DFT results

Within HSE06, O vacancy in BaSr4Ti5O15 [P4/mmm] (site 2h at 0.5 0.5 0.2) (remark: further charges may be stable; The perfect crystal gains by a distortion that a defect or a carrier set off in another calculation, so it is probably unstable at 0 K, and these numbers are for the undistorted form) is found to have a transition level ε(+2/+1) measured from the VBM of 3.29 eV, a transition level ε(+2/+1) measured down from the CBM of 0.00 eV, a transition level ε(+1/0) measured from the VBM of 3.29 eV and a donor ionization energy (+1/0) of 0.00 eV.
Within r²SCAN, Sr2LaCu2GaO7 [Ima2] is found to have a net spin moment of 0.00 μ_B/atom.
Within HSE06, a N substitutional on O in wurtzite zinc(II) oxide [P63mc] is found to have an acceptor ionization energy (0/-1) of 1.39 eV and a transition level ε(0/-1) measured down from the CBM of 1.14 eV. Experiment gives ZnO (P63mc) a defect level above the valence band of 1.45 eV (single crystal, for N, deep acceptor, N on O site, charge transition level, excitation photoluminescence) and a defect level above the valence band of 1.46 eV (for N, deep acceptor, (0/-1) transition, N on O site, photoluminescence).
Within r²SCAN, the (011) face of CaSn2O4 [Imma] is found to have an E_surf of 0.55 J/m².
Pb2SnHgTe4 [Cmmm] was studied in r²SCAN, where its cell volume per atom equals 32.7 Å3/atom.
Hf2PN [P63/mmc] was studied in r²SCAN, where its Hf 5d electron count per atom (filled states) equals 2.8, its occupied Hf 5d band center relative to the Fermi level equals -3.88 eV, its P 3p electron count per atom (filled states) equals 3.8, its occupied P 3p band center relative to the Fermi level equals -3.94 eV, its N 2p electron count per atom (filled states) equals 4.1 and its occupied N 2p band center relative to the Fermi level equals -5.78 eV.
Within r²SCAN, LaYSc3 [C2/m] is found to have a stiffness coefficient c11 of 82.9 GPa, a stiffness coefficient c12 of 25.6 GPa, a stiffness coefficient c13 of 24.1 GPa, a stiffness coefficient c22 of 84.5 GPa, a stiffness coefficient c23 of 20.6 GPa and a stiffness coefficient c33 of 80.3 GPa.
Mn2IrPt9 [P4/mmm] was studied in r²SCAN, where its electric field gradient Vzz at Mn equals 0.07 ×10²¹ V/m², its η of the EFG at Mn equals 0.00, its Mn quadrupolar coupling magnitude equals 0.525 MHz and its highest zero-field quadrupole resonance frequency of the Mn nuclei equals 0.158 MHz.
Rb2YOs3O12 [R-3m] was studied in r²SCAN, where its Os-site μ_spin magnitude (incl. SOC) equals 0.27 μB and its total ms (with SOC) equals 2.17 μB per formula unit.
Within r²SCAN, Ba3InAlGe2 [Imm2] is found to have a CIE L* of 71, an a* (CIELAB colour) of 0.00, a color parameter b* of -2 and a CIE 1976 a,b chroma of 2.
Within r2SCAN+rVV10, Rb4KTl3I8 [R-3m] is found to have an average partial charge on rubidium by Bader partitioning of 0.82 e, an average partial charge on potassium by Bader partitioning of 0.83 e, an average partial charge on thallium by Bader partitioning of 0.60 e and an average partial charge on iodine by Bader partitioning of -0.74 e.
Within r2SCAN-L, a P substitutional on Si (site 5 of 7) in ordered Ge0.0625Si0.9375 [R3] (1/30 substitution) (remark: doubtful: it includes the strain energy of another functional's geometry) is found to have a ΔE_sub of 0.03 eV.
Within HSE06, the complex formed by a N substitutional on O and interstitial H in hexagonal lanthanum(III) oxide (remark: the host may rearrange around N_O–H_i(+6); N_O–H_i(+6) may not be converged; shallow levels aren't counted) is found to have a highest stable charge state q_max of 6 e.
Within r2SCAN with HSE06's shift, non-crystalline Sn0.41In0.39Zn0.2O1.6 (remark: a learned potential made the glass) is found to have a refractive index at 633 nm of 2.105.
chalcopyrite cadmium tin phosphide [I-42d] was studied in HSE06, where its cell volume per atom equals 25.5 Å3/atom.
Within r²SCAN, Zr4C2TeSe [P-6m2] (remark: metallic, and in good metals electrons carry most of the heat) is found to have an electronic part of the thermal conductivity at 300 K derived from the electrical resistivity via the W–F law of 38 W/m·K, a Pugh ratio (K/G) of 1.45, a longitudinal elastic wave velocity (vl) of 6.36 km/s, a vt of 3.81 km/s, a Debye velocity of 4.21 km/s, a Debye characteristic temperature of 484 K and a lower limit of lattice thermal conductivity of 1.2 W/m·K.